At the DFT (r2SCAN) level, the V-Pd-Pt compound VPdPt$_{2}$ (space group I4/mmm) shows a critical temperature for antiferromagnetic order of 346 K, a T$_{ord}$ (mean field) of 481 K, a magnon energy bandwidth of 365 meV and a largest spin-wave velocity of 77 km s⁻¹.
According to SCAN+rVV10, antiperovskite Lu$_{3}$AlC (space group Pm$\bar{3}$m) has an atomic volume of 20.7 Å^3/atom.
According to r2SCAN with spin–orbit coupling, electrons as charge carriers in NaCl-type yttrium monobismuthide (remark: The undoped crystal's own electrons and holes change the coefficient by 10 μV/K or more up to 10²¹ per cm³ at 300 K, up to 10²¹ at 600 K and up to 10²¹ at 900 K, and the second set's often at heavier doping and lower temperature too. Those values hang on the overlap, and on giving electrons and holes the same relaxation time. r2SCAN can close a real gap. HSE06 gives these bands no gap) has a S at carrier concentration 1e+18 cm⁻³ and T = 900 K of -19 uV/K, a S at carrier concentration 1e+19 cm⁻³ and T = 900 K of -19 uV/K, a S at carrier concentration 1e+20 cm⁻³ and T = 900 K of -20 uV/K and a S at carrier concentration 1e+21 cm⁻³ and T = 900 K of -25 uV/K.
According to r2SCAN+U, Ba$_{2}$CuMn(P$_{2}$O$_{7}$)$_{2}$ (space group P1) has an electron effective mass m* of 27.00 m₀.
According to DFT (r2SCAN), the Mg-Pd-Al compound Mg$_{3}$Pd$_{6}$Al (space group P2$_{1}$/m) has a Bader partial charge averaged over Mg sites of 1.59 e, a Bader partial charge averaged over Pd sites of -1.10 e and a Bader partial charge averaged over Al sites of 1.83 e.
At the DFT (r2SCAN) level, Y$_{6}$SbP$_{3}$S$_{2}$ (space group C2/m) shows an elastic stiffness C11 of 187 GPa, an elastic stiffness C12 of 30.8 GPa, an elastic stiffness C13 of 35.9 GPa, an elastic stiffness C22 of 160 GPa, an elastic stiffness C23 of 67.6 GPa and an elastic stiffness C33 of 153 GPa.
According to PET-MAD-S 1.6 (machine-learned potential), V2Pd3 (space group I4/mmm) (remark: without LO-TO splitting) has a highest Γ-point phonon frequency of 276 cm^-1.
At the r2SCAN with HSE06 band edges level, F on O's site in α-Zn2V2O7 (space group C2/c) (site 8f at 0.22 0.42 0.11) shows a zero-phonon line energy E$_{ZPL}$ for capture of a hole by the defect with charge 0 of 2.66 eV, a lattice relaxation energy for hole capture by the 0 charge state of 0.75 eV, a mean phonon energy E$_{ph}$ for capture of a hole by the 0 charge state of 87 meV, a lower bound on the Huang–Rhys factor S for hole capture in charge state 0 of 8.6, a classical energy barrier for hole capture by multiphonon emission at charge 0 of 1.21 eV and an emission peak energy for radiative hole capture in charge state 0 of 1.91 eV.
At the DFT (r2SCAN) level, Sc2SnO2 (space group I4/mmm) shows a DOS at the Fermi level (SOC included) of 0.18 per eV per atom.
According to WC, the Ti-Cu compound Ti$_{2}$Cu$_{3}$ (space group C2/m) (constrained to the Ti$_{2}$Pd$_{3}$ lattice) has a N(E) within ~0.2 eV of E$_{F}$ of 1.190 states/eV per atom.
At the r2SCAN+rVV10 level, radium strontium sulfide (Ra$_{2}$SrS$_{3}$) (space group P$\bar{3}$m1) shows an energy above hull (E$_{hull}$) of 26 meV/atom, an energy of cohesion of 4.75 eV atom⁻¹, a density of 5.38 g cm⁻³ and a formation energy per atom including spin-orbit coupling of -2.330 eV atom⁻¹.
According to PET-OMAD-S (machine-learned potential), Cd$_{4}$Sn$_{2}$S$_{3}$Te$_{3}$ (space group P3m1) has an atomic volume of 24.3 Å^3/atom.
At the DFT-PBEsol level, scandium aluminum nitride (Sc$_{3}$AlN$_{4}$) (space group P2/m) (-0.75% isotropic strain within the (100) plane) shows an atomic volume of 10.4 Å^3/atom.
At the DFT (r2SCAN) level, rubidium silver calcium fluoride (RbAg$_{2}$Ca$_{2}$F$_{7}$) (space group C2/m) shows a minimum calcium–fluorine bond distance d$_{min}$ of 2.20 Å, a minimum silver–fluorine bond distance d$_{min}$ of 2.36 Å and a minimum rubidium–fluorine bond distance d$_{min}$ of 3.02 Å.
According to DFT (r2SCAN), Cr8Ir (space group I4/mmm) has a logarithmic derivative of the magnetic moment with respect to volume of 1.75 and a K of 121 GPa.
At the MACE-MPA-0 (machine-learned potential) level, Co$_{5}$Ge$_{2}$Si$_{3}$ (space group P2/m) shows a formation enthalpy of -0.27 eV atom⁻¹.